Calculated properties

[r2SCAN] PuRu3B2 (P6/mmm, #191): energy above hull = 0.0 meV/atom, cohesive energy = 6.22 eV/atom, states at Fermi level = 0.89 per eV per atom, unenhanced Sommerfeld coefficient = 12.60 mJ/(mol K²), density = 12.06 g/cm³, formation energy with spin-orbit coupling = -0.482 eV/atom
[r²SCAN+U] lanthanum iron borate (LaFe3(BO3)4) (R32, #155): vibrational entropy (50 K) = 18 J/(mol K), vibrational entropy (100 K) = 70 J/(mol K), vibrational entropy (200 K) = 196 J/(mol K), vibrational entropy (298 K) = 308 J/(mol K), vibrational entropy (600 K) = 570 J/(mol K), vibrational entropy (1000 K) = 800 J/(mol K)
[r2SCAN] Ag3PbCl2F6 (C2/m, #12): energy above hull = 23 meV/atom, cohesive energy = 3.04 eV/atom, states at Fermi level = 0.32 per eV per atom, unenhanced Sommerfeld coefficient = 9.2 mJ/(mol K²), density = 5.65 g/cm³, formation energy with spin-orbit coupling = -1.406 eV/atom
[r²SCAN+U] Bi2NiZrO6 (P2_1/c, #14): isochoric heat capacity (50 K) = 47 J/(mol K), isochoric heat capacity (100 K) = 104 J/(mol K), isochoric heat capacity (200 K) = 177 J/(mol K), isochoric heat capacity (298 K) = 209 J/(mol K), isochoric heat capacity (600 K) = 238 J/(mol K), isochoric heat capacity (1000 K) = 245 J/(mol K)
[r2SCAN] Sc3Cu3Zn8 (Immm): energy above hull = 44 meV/atom, cohesive energy = 2.82 eV/atom, states at Fermi level = 0.58 per eV per atom, unenhanced Sommerfeld coefficient = 19.2 mJ/(mol K²), density = 6.53 g/cm³
[r2SCAN] Cu3Sn with zinc occupying 2 out of 10 tin sites: volume change on forming from the elements = -8.09 %, heat of formation = -0.01020 eV/atom, energy above competing phases = 0.022 eV/atom
[r2SCAN] Li4Pa3ZrSe8 (R-3m, #166): energy above hull = 39 meV/atom, cohesive energy = 4.72 eV/atom, states at Fermi level = 0.39 per eV per atom, unenhanced Sommerfeld coefficient = 14.6 mJ/(mol K²), density = 6.58 g/cm³, formation energy with spin-orbit coupling = -1.503 eV/atom
[r2SCAN] Mg2HfNbN4 (P2/m, #10): energy above hull = 72 meV/atom, cohesive energy = 5.84 eV/atom, states at Fermi level = 0.22 per eV per atom, unenhanced Sommerfeld coefficient = 4.08 mJ/(mol K²), density = 7.23 g/cm³, formation energy with spin-orbit coupling = -1.423 eV/atom
[r²SCAN+rVV10] MgBeTe2 (Pmn2_1, #31): vibrational entropy (50 K) = 20.0 J/(mol K), vibrational entropy (100 K) = 49.2 J/(mol K), vibrational entropy (200 K) = 96.0 J/(mol K), vibrational entropy (298 K) = 129.6 J/(mol K), vibrational entropy (600 K) = 195.2 J/(mol K), vibrational entropy (1000 K) = 245.2 J/(mol K)
[r²SCAN+U] Sr2Ca6Mn8O21 (P1): energy above hull = 101 meV/atom, states at Fermi level = 0.10 per eV per atom, unenhanced Sommerfeld coefficient = 8.5 mJ/(mol K²), density = 4.47 g/cm³
[r2SCAN] Ca4Si2O7F2 (P2_1/c, #14): vibrational entropy (50 K) = 14 J/(mol K), vibrational entropy (100 K) = 64 J/(mol K), vibrational entropy (200 K) = 184 J/(mol K), vibrational entropy (298 K) = 285 J/(mol K), vibrational entropy (600 K) = 502 J/(mol K), vibrational entropy (1000 K) = 682 J/(mol K)
[r2SCAN] Ca4Ag2O (I4/mmm, #139): energy above hull = 97 meV/atom, cohesive energy = 3.43 eV/atom, states at Fermi level = 0.29 per eV per atom, unenhanced Sommerfeld coefficient = 4.76 mJ/(mol K²), density = 3.80 g/cm³
[r2SCAN] Sr2YPd4Ge3 (P-4m2): energy above hull = 72 meV/atom, cohesive energy = 4.36 eV/atom, states at Fermi level = 0.44 per eV per atom, unenhanced Sommerfeld coefficient = 10.4 mJ/(mol K²), density = 7.13 g/cm³
[r2SCAN] Y2Ru3Pt (R-3m, #166): energy above hull = 43 meV/atom, cohesive energy = 6.03 eV/atom, states at Fermi level = 0.52 per eV per atom, unenhanced Sommerfeld coefficient = 7.32 mJ/(mol K²), density = 10.48 g/cm³, formation energy with spin-orbit coupling = -0.562 eV/atom
[r2SCAN] La2CuSn (P2_1/m, #11): energy above hull = 86 meV/atom, cohesive energy = 4.29 eV/atom, states at Fermi level = 0.58 per eV per atom, unenhanced Sommerfeld coefficient = 5.48 mJ/(mol K²), density = 6.54 g/cm³, formation energy with spin-orbit coupling = -0.539 eV/atom
[r2SCAN] Hf4CuAg (P4/mmm, #123): energy above hull = 1 meV/atom, cohesive energy = 5.50 eV/atom, states at Fermi level = 0.50 per eV per atom, unenhanced Sommerfeld coefficient = 7.08 mJ/(mol K²), density = 12.57 g/cm³, formation energy with spin-orbit coupling = -0.131 eV/atom
[PBEsol+DMFT] NiHf (R-3m, #166): electronic heat capacity coefficient γ = 2.908 mJ/(mol K²)
[r2SCAN] La2GaGe3 (Pmm2, #25): energy above hull = 56 meV/atom, cohesive energy = 4.48 eV/atom, states at Fermi level = 0.51 per eV per atom, unenhanced Sommerfeld coefficient = 7.14 mJ/(mol K²), density = 6.57 g/cm³
[r2SCAN] FeCuGe (P4/nmm, #129): energy above hull = 94 meV/atom, cohesive energy = 4.09 eV/atom, states at Fermi level = 0.49 per eV per atom, unenhanced Sommerfeld coefficient = 3.45 mJ/(mol K²), density = 7.98 g/cm³
[r2SCAN] YSc2Cu (Immm, #71): energy above hull = 80 meV/atom, cohesive energy = 4.09 eV/atom, states at Fermi level = 1.16 per eV per atom, unenhanced Sommerfeld coefficient = 10.96 mJ/(mol K²), density = 4.38 g/cm³
[PBEsol+DMFT] Fe3Al2Ge (P6_3/mmc, #194): electronic heat capacity coefficient γ = 118.50 mJ/(mol K²)
[r²SCAN+U] Ac2CoRhO6 (P2_1/c, #14): energy above hull = 0.0 meV/atom, states at Fermi level = 0.18 per eV per atom, unenhanced Sommerfeld coefficient = 4.2 mJ/(mol K²), density = 9.14 g/cm³, formation energy with spin-orbit coupling = -2.514 eV/atom
[r2SCAN] Pd13Te3 (Fd-3m, #227): vibrational entropy (50 K) = 114 J/(mol K), vibrational entropy (100 K) = 291 J/(mol K), vibrational entropy (200 K) = 533 J/(mol K), vibrational entropy (298 K) = 685 J/(mol K), vibrational entropy (600 K) = 960 J/(mol K), vibrational entropy (1000 K) = 1163 J/(mol K)
[PBEsol] VMo (Pm-3m, #221): mean linear thermal expansion coefficient at 300 K = 6.135 10⁻⁶/K, mean Grüneisen parameter at 300 K = 1.636, heat capacity at constant pressure at 300 K = 46.76 J/(mol K), entropy at 298.15 K = 52.70 J/(mol K)